Calculated properties

Calculations on tetragonal In4SbSe3 (No. 139) with PET-OMAD-S (machine-learned potential) yield a volume of the conventional unit cell (Z = 2) of 400.5 Å³ and a volume per atom of 25.03 Å³.